- monoclinic SrBi(BO3)2 [C2/c, monoclinic]: DFT (r2SCAN) (remark: has imaginary modes; may be too low, without LO-TO splitting) upper limit of the phonon spectrum 1307 1/cm
- monoclinic Ba5Ta2O9(O2) [C2/c, monoclinic]: DFT (r2SCAN) (remark: has imaginary modes) upper limit of the phonon spectrum 856 1/cm
- monoclinic Ge2SiSe4 [P21/c, monoclinic]: r2SCAN+rVV10 upper limit of the phonon spectrum 449 1/cm, highest LO phonon frequency at Γ 449 1/cm, mean vibrational frequency 163 1/cm, Debye temperature from the mean phonon frequency 313 K, maximum phonon gap 175 1/cm, zero-point energy (ZPE) 30.4 meV atom⁻¹
- hexagonal C3S [P63mc, hexagonal]: DFT (r2SCAN) upper limit of the phonon spectrum 994 1/cm, highest LO phonon frequency at Γ 994 1/cm, mean vibrational frequency 384 1/cm, Debye temperature from the mean phonon frequency 737 K, maximum phonon gap 235 1/cm, zero-point energy (ZPE) 71.5 meV atom⁻¹
- tetragonal MgHfWO6 [P42nm, tetragonal]: DFT (r2SCAN) upper limit of the phonon spectrum 883 1/cm, mean vibrational frequency 379 1/cm, Debye temperature from the mean phonon frequency 727 K, maximum phonon gap 67 1/cm, zero-point energy (ZPE) 70.5 meV atom⁻¹, specific heat at constant volume at 298 K 0.346 kJ/(kg K)
- orthorhombic bismuth orthotantalate: DFT (r2SCAN) upper limit of the phonon spectrum 902 1/cm, mean vibrational frequency 330 1/cm, Debye temperature from the mean phonon frequency 633 K, maximum phonon gap 0 1/cm, zero-point energy (ZPE) 61.3 meV atom⁻¹, specific heat at constant volume at 298 K 0.259 kJ/(kg K)
- hexagonal Ba2Ag2AsP [P-6m2, hexagonal]: r2SCAN+rVV10 upper limit of the phonon spectrum 257 1/cm, highest LO phonon frequency at Γ 231 1/cm, mean vibrational frequency 116 1/cm, Debye temperature from the mean phonon frequency 223 K, maximum phonon gap 0 1/cm, zero-point energy (ZPE) 21.7 meV atom⁻¹
- cristobalite-like boron orthophosphate: DFT (r2SCAN) upper limit of the phonon spectrum 1273 1/cm, highest LO phonon frequency at Γ 1273 1/cm, mean vibrational frequency 650 1/cm, Debye temperature from the mean phonon frequency 1247 K, maximum phonon gap 115 1/cm, zero-point energy (ZPE) 120.9 meV atom⁻¹